At the r2SCAN level, BiPd₂Ca₆ in #71 shows a states at Fermi level with spin-orbit coupling of 0.58 per eV per atom.
At the HSE06 level, C₁₈H₃₂Cl₂N₁₂O₄Zn in #2 shows a theoretical least direct gap of 5.56 eV and a theoretical band gap with spin-orbit coupling of 5.52 eV.
According to PET-OMat-S (machine-learned potential), In₇AlP₂Sb₆ in #6 has a shear modulus (Hill average) of 19.49 GPa, a Young's modulus (Hill average) of 50.48 GPa, a highest zone-centre vibration of the computed cell of 298.3 cm⁻¹, an energy of mixing from Al4PSb3 and In4PSb3 in the R3m structure of 15.89 meV/atom, a Poisson's ratio (Hill average) of 0.295 and a Vickers hardness (empirical estimate) of 2.943 GPa.
According to vdW-DF2, SrFe2As2 in I4/mmm has a theoretical band gap of 0.00 eV.
According to r2SCAN, Zr2AgIn in I4/mmm (remark: metallic, and in good metals electrons carry most of the heat) has a bulk over shear modulus of 2.05, a longitudinal sound speed of 4.50 km/s, a transverse sound speed of 2.45 km/s, a mean sound speed of 2.73 km/s, a Debye temperature of 294 K and a minimum lattice thermal conductivity of 0.69 W/(m K).
According to r2SCAN, PrPtSb in P63mc has a phonon energy below which half of the resistivity at 77 K lies of 8.3 meV.
According to r2SCAN, Zn₃CaBa₂Ge₄ in #115 has a quadrupole coupling size (Ca) of 1.24 MHz and a highest NQR line (Ca) of 0.265 MHz.
According to r2SCAN, SnLiK₂F₆ in #166 has a nearest neighbours (Li–F) of 1.77 Å, a nearest neighbours (Sn–F) of 1.97 Å and a nearest neighbours (K–F) of 2.68 Å.
When Ag on PbO is measured, the Schottky barrier for electrons is 0.95 eV (300 K). According to r²SCAN+rVV10 with HSE06 band edges, Ag(001) on PbO(001) (litharge type) has an electron barrier of 0.68 eV.
At the r2SCAN level, BiLa₂AsO₆ in #36 shows an electron density of states mass of 1.1 m_e, an effective density of conduction states at 300 K of 3e+19 per cm³, a distance to the next conduction band of 0.85 eV, a hole mass of 6.5 m_e, a hole density of states mass of 6.9 m_e and an effective density of valence states at 300 K of 4.5e+20 per cm³.
At the r2SCAN level, InPd₃ in #221 shows a states at the Fermi level of 0.75 per eV per atom.
According to PET-OMAD-S (machine-learned potential), MgCdZn2S4 in P-42m (-1% biaxial strain in the (001) plane) (remark: without LO-TO splitting) has a top optical phonon of 362 cm⁻¹.
At the r2SCAN level, Mg4Ag3Ga4 in C2/m shows an electrons outside the atoms per formula unit of 0.04.
At the r2SCAN level, Tm2Ni2In in Cmmm shows an energy of formation of -0.59 eV per atom.
According to r²SCAN with HSE06 band edges, interstitial H in KCu3Te2 in C2/m (in the growth that favours it most) has a formation energy with Fermi level in mid gap of 1.00 eV.
At the r2SCAN level, FeWV₁₄ in #65 shows a plasma frequency of 5.21 eV, a rms Fermi velocity of 3.30 ×10⁵ m/s, a resistivity times mean free path of 6.70 ×10⁻¹⁶ Ω m², a lowest plasma frequency of 4.28 eV, a highest plasma frequency of 6.21 eV and a resistivity times mean free path along best axis of 4.69 ×10⁻¹⁶ Ω m².
At the r2SCAN level, SnNb₄GeB₂ in #187 shows an energy of formation of -0.53 eV per atom.
According to r2SCAN, the (130) surface of BiTi8O7 in Cmmm (ending in Bi over O and, on the other side, ending in O over Ti) has a mean surface energy of 1.48 J/m² and a mean tensile surface stress averaged over directions of 0.7 N/m.
According to G0W0+BSE, Tl2SeSO5 in P1 (on the lattice of Cs2SeSO5) has a binding energy of the lowest direct exciton of 1.472 eV, an energy of the lowest bright exciton of 4.606 eV and a refractive index at 589 nm with excitons of 1.789.
At the r2SCAN level, Sc₄Y₃LaO₁₂ in #6 (T = 300 K) shows a median free path (heat carriers) of 32 nm, a median speed (heat carriers) of 3.7 km/s and a median lifetime (heat carriers) of 8.0 ps.
According to r2SCAN, Ir₃WV in #2 has a reflectance (450 nm) of 62 %, a reflectance (550 nm) of 63 %, a reflectance (633 nm) of 63 % and a reflectance (650 nm) of 63 %.
According to r²SCAN+rVV10, AlBa₂SbS₅ in #62 has a shear modulus of 19.8 GPa, a Young's modulus of 49.7 GPa, a Poisson ratio of 0.26, a density of 4.01 g/cm³, a hydrostatic bulk modulus of 33.5 GPa and a universal anisotropy index of 0.57.
According to r2SCAN, Sn₂Cu₄Ca in #140 has a states at the Fermi level per eV per atom of its element (Ca 3d) of 0.28, a states at the Fermi level per eV per atom of its element (Cu 3d) of 0.093, a states at the Fermi level per eV per atom of its element (Sn 5s) of 0.042 and a states at the Fermi level per eV per atom of its element (Sn 5p) of 0.46.
According to PBEsol, Al₄CuPt₂ in #166 has a volume of 15.1 Å³ per atom.
At the SevenNet-0 (machine-learned potential) level, CaSiTeO6 in P-6c2 (+4.5% uniaxial strain along [0001]) shows a volume of 12.7 Å³ per atom.
According to r²SCAN+rVV10, UThNa₂Se₄ in #10 has a theoretical band gap with spin-orbit coupling of 0.00 eV.
According to r²SCAN+rVV10, YLiFr₂Br₆ in #225 has a mean electron mass of 1.70 electron masses.
At the r2SCAN level, BiGa₂Mg₅ in #140 shows an energy of formation of -0.14 eV per atom.
At the r²SCAN+rVV10 level, Zr2Se2S in C2/m shows a volume of 21.9 Å³ per atom.
According to r2SCAN, Ga₂ZnGeAsP₃ in #19 has an energy of formation of -0.39 eV per atom.
At the r²SCAN+rVV10 level, Ag₂Cs₄AsP in #38 shows a theoretical band gap of 1.17 eV.
At the HSE06+SOC level, holes in tetragonal CsN3 in I4/mcm shows a Seebeck coefficient at 900 K (doping 1e+18 per cm³) of 897 μV/K, a Seebeck coefficient at 900 K (doping 1e+19 per cm³) of 698 μV/K, a Seebeck coefficient at 900 K (doping 1e+20 per cm³) of 500 μV/K and a Seebeck coefficient at 900 K (doping 1e+21 per cm³) of 302 μV/K.